Within PBEsol, BaBi$_2$O$_7$Sc$_2$ [R32] is found to have a cell volume (hexagonal axes, 36 atoms) of 719.2 Å³.